Within r²SCAN, the 119Sn Mössbauer spectrum of MgSnSiO5 (space group C2/c) is found to have an isomer shift (IS) at the Sn site relative to CaSnO3 or SnO2 of -0.02 mm/s, an electric quadrupole splitting at the tin nucleus of 0.98 mm/s, a Sn-site V_zz of -11.5 ×10²¹ V/m² and an electric field gradient asymmetry η at the tin nucleus of 0.44.
The 119Sn Mössbauer parameters of Sc6Pd5Sn (space group Cmmm) was studied in r²SCAN, where its isomer shift (IS) at the Sn site relative to CaSnO3 or SnO2 equals 1.85 mm/s, its electric quadrupole splitting at the tin nucleus equals -0.16 mm/s, its Sn-site V_zz equals 1.92 ×10²¹ V/m² and its electric field gradient asymmetry η at the tin nucleus equals 0.03.
The 119Sn Mössbauer parameters of AuScSnS3 (space group Pnma) was studied in r²SCAN, where its isomer shift (IS) at the Sn site relative to CaSnO3 or SnO2 equals 3.25 mm/s, its electric quadrupole splitting at the tin nucleus equals -1.14 mm/s, its Sn-site V_zz equals 12.4 ×10²¹ V/m² and its electric field gradient asymmetry η at the tin nucleus equals 0.82.
The 119Sn Mössbauer parameters of BaRhSn (space group P2_1/c) was studied in r²SCAN, where its isomer shift (IS) at the Sn site relative to CaSnO3 or SnO2 equals 1.91 mm/s, its electric quadrupole splitting at the tin nucleus equals -1.90 mm/s, its Sn-site V_zz equals 21.1 ×10²¹ V/m² and its electric field gradient asymmetry η at the tin nucleus equals 0.75.
The 119Sn Mössbauer spectrum of SnGeO3 (space group R-3) was studied in r²SCAN, where its isomer shift (IS) at the Sn site relative to CaSnO3 or SnO2 equals 3.38 mm/s, its electric quadrupole splitting at the tin nucleus equals 2.08 mm/s, its Sn-site V_zz equals -24.7 ×10²¹ V/m² and its electric field gradient asymmetry η at the tin nucleus equals 0.29.
Within r²SCAN, the 119Sn Mössbauer parameters of CaLa5Sn3 (space group P6_3/mcm) is found to have an isomer shift (IS) at the Sn site relative to CaSnO3 or SnO2 of 1.85 mm/s, an electric quadrupole splitting at the tin nucleus of 0.37 mm/s, a Sn-site V_zz of -4.48 ×10²¹ V/m² and an electric field gradient asymmetry η at the tin nucleus of 0.12.
The 119Sn Mössbauer parameters of URuSn (space group P-62m) was studied in r²SCAN, where its isomer shift (IS) at the Sn site relative to CaSnO3 or SnO2 equals 1.69 mm/s.
The 119Sn Mössbauer parameters of K2CrSnBr6 (space group P2_1/c) was studied in r²SCAN+rVV10, where its isomer shift (IS) at the Sn site relative to CaSnO3 or SnO2 equals 4.15 mm/s, its electric quadrupole splitting at the tin nucleus equals 0.50 mm/s, its Sn-site V_zz equals -5.78 ×10²¹ V/m² and its electric field gradient asymmetry η at the tin nucleus equals 0.53.
Within r²SCAN, the 119Sn Mössbauer parameters of YbSnTeO6 (space group P312) is found to have an isomer shift (IS) at the Sn site relative to CaSnO3 or SnO2 of 0.27 mm/s, an electric quadrupole splitting at the tin nucleus of -0.53 mm/s, a Sn-site V_zz of 6.39 ×10²¹ V/m² and an electric field gradient asymmetry η at the tin nucleus of 0.00.
Within r²SCAN+rVV10, the 119Sn Mössbauer parameters of YSnBi (space group Cmcm) is found to have an isomer shift (IS) at the Sn site relative to CaSnO3 or SnO2 of 2.13 mm/s, an electric quadrupole splitting at the tin nucleus of 1.45 mm/s, a Sn-site V_zz of -15.6 ×10²¹ V/m² and an electric field gradient asymmetry η at the tin nucleus of 0.88.
The 119Sn Mössbauer parameters of LiGdPtSn (space group F-43m) was studied in r²SCAN, where its isomer shift (IS) at the Sn site relative to CaSnO3 or SnO2 equals 1.55 mm/s, its electric quadrupole splitting at the tin nucleus equals 0.00 mm/s, its Sn-site V_zz equals -0.026 ×10²¹ V/m² and its electric field gradient asymmetry η at the tin nucleus equals 0.00.
Within r²SCAN+rVV10, the 119Sn Mössbauer spectrum of K2RaSnTe4 (space group I-42m) is found to have an isomer shift (IS) at the Sn site relative to CaSnO3 or SnO2 of 1.78 mm/s, an electric quadrupole splitting at the tin nucleus of -0.05 mm/s, a Sn-site V_zz of 0.60 ×10²¹ V/m² and an electric field gradient asymmetry η at the tin nucleus of 0.00.
Within r²SCAN+rVV10, the 119Sn Mössbauer spectrum of AuSnSe (space group Pnma) is found to have an isomer shift (IS) at the Sn site relative to CaSnO3 or SnO2 of 2.77 mm/s, an electric quadrupole splitting at the tin nucleus of 2.12 mm/s, a Sn-site V_zz of -23.6 ×10²¹ V/m² and an electric field gradient asymmetry η at the tin nucleus of 0.72.
The 119Sn Mössbauer spectrum of In10SnS14 (space group Pm) was studied in r²SCAN, where its isomer shift (IS) at the Sn site relative to CaSnO3 or SnO2 equals 3.67 mm/s, its electric quadrupole splitting at the tin nucleus equals 0.52 mm/s, its Sn-site V_zz equals -6.06 ×10²¹ V/m² and its electric field gradient asymmetry η at the tin nucleus equals 0.52.
Within r²SCAN+rVV10, the 119Sn Mössbauer parameters of InSn2Te3 (space group Immm) is found to have an isomer shift (IS) at the Sn site relative to CaSnO3 or SnO2 of 3.41 mm/s, an electric quadrupole splitting at the tin nucleus of -0.04 mm/s, a Sn-site V_zz of 0.49 ×10²¹ V/m² and an electric field gradient asymmetry η at the tin nucleus of 0.12.
Within r²SCAN, the 119Sn Mössbauer parameters of Sc4RuIr2Sn (space group R-3m) is found to have an isomer shift (IS) at the Sn site relative to CaSnO3 or SnO2 of 1.88 mm/s, an electric quadrupole splitting at the tin nucleus of 0.00 mm/s, a Sn-site V_zz of -0.058 ×10²¹ V/m² and an electric field gradient asymmetry η at the tin nucleus of 0.00.
The 119Sn Mössbauer parameters of Cu2BeSnS4 (space group I-42m) was studied in r²SCAN, where its isomer shift (IS) at the Sn site relative to CaSnO3 or SnO2 equals 1.63 mm/s, its electric quadrupole splitting at the tin nucleus equals -0.49 mm/s, its Sn-site V_zz equals 5.89 ×10²¹ V/m² and its electric field gradient asymmetry η at the tin nucleus equals 0.00.
The 119Sn Mössbauer parameters of ZrSn2O6 (space group P-31m) was studied in r²SCAN, where its isomer shift (IS) at the Sn site relative to CaSnO3 or SnO2 equals 0.13 mm/s, its electric quadrupole splitting at the tin nucleus equals -0.38 mm/s, its Sn-site V_zz equals 4.59 ×10²¹ V/m² and its electric field gradient asymmetry η at the tin nucleus equals 0.00.
The 119Sn Mössbauer parameters of tin(II) sulfate (space group Pnma) was studied in r²SCAN+rVV10, where its isomer shift (IS) at the Sn site relative to CaSnO3 or SnO2 equals 4.00 mm/s, its electric quadrupole splitting at the tin nucleus equals 1.37 mm/s, its Sn-site V_zz equals -16.6 ×10²¹ V/m² and its electric field gradient asymmetry η at the tin nucleus equals 0.06.
Within r²SCAN, the 119Sn Mössbauer parameters of CoSn4 (space group I4_1/acd) is found to have an isomer shift (IS) at the Sn site relative to CaSnO3 or SnO2 of 2.23 mm/s, an electric quadrupole splitting at the tin nucleus of -1.19 mm/s, a Sn-site V_zz of 13.5 ×10²¹ V/m² and an electric field gradient asymmetry η at the tin nucleus of 0.65.
The 119Sn Mössbauer parameters of AuSnTe (space group Pca2_1) was studied in r²SCAN+rVV10, where its isomer shift (IS) at the Sn site relative to CaSnO3 or SnO2 equals 2.56 mm/s, its electric quadrupole splitting at the tin nucleus equals -0.61 mm/s, its Sn-site V_zz equals 7.41 ×10²¹ V/m² and its electric field gradient asymmetry η at the tin nucleus equals 0.08.
Within r²SCAN, the 119Sn Mössbauer parameters of BaLaPd4Sn2 (space group P-6m2) is found to have an isomer shift (IS) at the Sn site relative to CaSnO3 or SnO2 of 1.63 mm/s, an electric quadrupole splitting at the tin nucleus of -0.94 mm/s, a Sn-site V_zz of 11.4 ×10²¹ V/m² and an electric field gradient asymmetry η at the tin nucleus of 0.00.
The 119Sn Mössbauer parameters of chalcopyrite MgSnP2 was studied in r²SCAN, where its isomer shift (IS) at the Sn site relative to CaSnO3 or SnO2 equals 1.58 mm/s, its electric quadrupole splitting at the tin nucleus equals -0.01 mm/s, its Sn-site V_zz equals 0.125 ×10²¹ V/m² and its electric field gradient asymmetry η at the tin nucleus equals 0.00.
Within r²SCAN, the 119Sn Mössbauer spectrum of Ba3Al2SnSi (space group Imm2) is found to have an isomer shift (IS) at the Sn site relative to CaSnO3 or SnO2 of 1.86 mm/s, an electric quadrupole splitting at the tin nucleus of 0.33 mm/s, a Sn-site V_zz of -3.76 ×10²¹ V/m² and an electric field gradient asymmetry η at the tin nucleus of 0.56.
Within r²SCAN, the 119Sn Mössbauer parameters of Hf2Cu2Sn (space group Cmmm) is found to have an isomer shift (IS) at the Sn site relative to CaSnO3 or SnO2 of 1.59 mm/s, an electric quadrupole splitting at the tin nucleus of -1.28 mm/s, a Sn-site V_zz of 15.4 ×10²¹ V/m² and an electric field gradient asymmetry η at the tin nucleus of 0.11.
The 119Sn Mössbauer parameters of TiNiRhSn (space group F-43m) was studied in r²SCAN, where its isomer shift (IS) at the Sn site relative to CaSnO3 or SnO2 equals 1.21 mm/s and its electric quadrupole splitting at the tin nucleus equals 0.00 mm/s.
Within r²SCAN, the 119Sn Mössbauer spectrum of La2Pd3Sn2 (space group C2/m) is found to have an isomer shift (IS) at the Sn site relative to CaSnO3 or SnO2 of 1.87 mm/s, an electric quadrupole splitting at the tin nucleus of 1.17 mm/s, a Sn-site V_zz of -13.9 ×10²¹ V/m² and an electric field gradient asymmetry η at the tin nucleus of 0.32.
The 119Sn Mössbauer parameters of SnGe4Te5 (space group Immm) was studied in r²SCAN+rVV10, where its isomer shift (IS) at the Sn site relative to CaSnO3 or SnO2 equals 3.35 mm/s, its electric quadrupole splitting at the tin nucleus equals 0.34 mm/s and its Sn-site V_zz equals -4.11 ×10²¹ V/m².
Within r²SCAN, the 119Sn Mössbauer spectrum of Mg8AuSn2 (space group Immm) is found to have an isomer shift (IS) at the Sn site relative to CaSnO3 or SnO2 of 1.96 mm/s, an electric quadrupole splitting at the tin nucleus of 0.16 mm/s, a Sn-site V_zz of -1.79 ×10²¹ V/m² and an electric field gradient asymmetry η at the tin nucleus of 0.65.
Within r²SCAN+rVV10, the 119Sn Mössbauer parameters of GaSn2Bi (space group P4/mmm) is found to have an isomer shift (IS) at the Sn site relative to CaSnO3 or SnO2 of 2.96 mm/s, an electric quadrupole splitting at the tin nucleus of -0.26 mm/s, a Sn-site V_zz of 2.81 ×10²¹ V/m² and an electric field gradient asymmetry η at the tin nucleus of 0.87.
Within r²SCAN, the 119Sn Mössbauer parameters of Cu2PdSnS4 (space group I-42m) is found to have an isomer shift (IS) at the Sn site relative to CaSnO3 or SnO2 of 1.80 mm/s, an electric quadrupole splitting at the tin nucleus of 0.31 mm/s, a Sn-site V_zz of -3.79 ×10²¹ V/m² and an electric field gradient asymmetry η at the tin nucleus of 0.00.
The 119Sn Mössbauer spectrum of Ni6Zn5Sn (space group Cmmm) was studied in r²SCAN, where its isomer shift (IS) at the Sn site relative to CaSnO3 or SnO2 equals 1.38 mm/s, its electric quadrupole splitting at the tin nucleus equals 0.48 mm/s, its Sn-site V_zz equals -5.80 ×10²¹ V/m² and its electric field gradient asymmetry η at the tin nucleus equals 0.05.